Computed values

crystal  symmetry  case  theory  remark  result  expt.
BaSiP₂O₈  R3̄m, No. 166  -  r²SCAN  -  mean electron effective mass 0.70 electron masses  -
α-quartz GeO2  P3121  Si on Ge's site next to a vacancy of O  HSE  Si_Ge–v_O(+2) may not be converged  net spin moment (charge +2) 0 μB  -
PdAg₂BaF₆  C2/m, No. 12  -  r²SCAN  -  electron mass (along b) 1.8 m_e; electron mass (along c) 2.2 m_e  -
Cr₂GeO₄F₂  Pnma, No. 62  -  r2SCAN+U  -  calculated least direct gap 3.51 eV  -
tungstenite (tungsten(IV) sulfide)  P6₃/mmc, No. 194  Re–vacancy defect pair (ReW–VW)  HSE  the donor level of Re_W is probably too deep  binding energy (positive if they attract) (Fermi level at the valence band's top) 0.28 eV; binding energy (positive if they attract) (Fermi level at mid-gap) 1.15 eV; binding energy (positive if they attract) (between neutral defects) 1.34 eV  -
Ni₂RuW₂Si₄  P3m1, No. 156  -  SevenNet-0 (machine-learned potential)  doubtful: it relaxed to a cell whose proportions differ from the given one's by over 8%  lowest optical phonon at the zone centre (negative if imaginary) -41.03 cm⁻¹  -
NaPuO₅P  C2/c, No. 15  -  r²SCAN  -  energy above hull 30 meV/atom; cohesive energy 5.56 eV/atom; density 5.43 g/cm³; formation energy with spin-orbit coupling -2.841 eV/atom  -
L10 VIr  P4/mmm  -  MACE-MPA-0 (machine-learned potential)  without LO-TO splitting  highest zone-center phonon frequency 218 cm⁻¹  -
Pb2SBr2  Cmcm  -  r2SCAN+rVV10  -  band centre from the valence band top (filled shells, Br 4p) -2.60 eV  -
Re₄NdSi₂  Pnnm, No. 58  -  r²SCAN  -  volume 16.8 Å³ per atom  -
alpha-germanium(II) telluride  -  -  r2SCANh  -  calculated least direct gap 1.20 eV; density 5.91 g/cm³; energy above competing phases 45 meV/atom  density 6.2 g/cm³ (approximate)
HfNi4Rh  F-43m  -  r²SCAN  -  net magnetic moment 0.31 μB per atom  -